DFT results

We ran r2SCAN meta-GGA on Y₅RhIn₂ in Pbam and found that its number of 5p electrons per indium atom in filled states is 2.6 and its barycentre of the filled part of the In 5p band referenced to the Fermi energy is -1.52 eV.
When CaLaNi₂As₂ in P3̄m1 is calculated with r2SCAN meta-GGA, the absorptive part ε2 of the interband dielectric function averaged from 800 to 2500 nm is 20.
When CdAlGaSe₃Te in P1 is calculated with SOGGA11-X, the theoretical smallest valence-to-conduction band gap at the same k-point is 4.159 eV.
When Pd₂SnGe in P2₁/c is calculated with r2SCAN meta-GGA, the Bader partial charge averaged over Pd sites is -0.47 e, the Bader partial charge averaged over Sn sites is 0.62 e and the Bader partial charge averaged over Ge sites is 0.32 e.
When a (011̄2)-oriented surface of Ba₄HfRu₃O₁₂ in R3̄m (terminated by BaO over BaO₂) is calculated with r2SCAN meta-GGA, the local moment on the ruthenium atoms nearest the surface is 0.85 Bohr magnetons.
When Mo₂ZrN in Cmmm (on the lattice of Hf2ZrN) is calculated with DFT (PBEsol), the density of states within about 0.2 eV of the Fermi energy is 0.999 states/eV per atom and the Fermi-surface average of vF is 2.798 10⁵ m/s.
We ran DFT (PBEsol) on Sr2Ir2O7 in Fd-3m and found that its density of states within about 0.4 eV of the Fermi energy is 0.717 states/eV per atom, its spin polarization around the Fermi energy is -6.17 % and its max. atomic spin moment ms is 0.122 Bohr magnetons.
We ran DFT-LDA on a tellurium dopant on a sulfur site in Ag₂CuSbS₄ in I4̄2m (1 in 16) (remark: doubtful: it includes the strain energy of another functional's geometry) and found that its ΔE_sub is 0.79 eV.
We ran PET-OMAD-S+D3(BJ) (machine-learned potential) on β-V₂O₅ in P2₁/m (+1.2% biaxial strain in the (001) plane) and found that its minimum optical phonon frequency ω_min at the Γ point (imaginary modes negative) is 93.54 1/cm.
When Ta₈Al₇ in P4₂/mnm is calculated with r2SCAN meta-GGA, the absorptive part ε2 of the interband dielectric function averaged from 800 to 2500 nm is 51.
When Li₃Zr₂Ir₄Te₁₂ in P2/m is calculated with r²SCAN+D4, the volume per atom is 24.2 Å^3/atom.
We ran r2SCAN meta-GGA on a (010)-oriented surface of La₅O₂NS₄ in C2/m (terminated by La₅O₂NS₄ over La₅O₂NS₄, from the bulk band edges) and found that its valence band maximum below the vacuum level is 4.04 eV.